First-principles data

At the r2SCAN meta-GGA level, LiRhPtAs in P4/nmm, #129 shows an energy of formation of -0.45 eV/atom.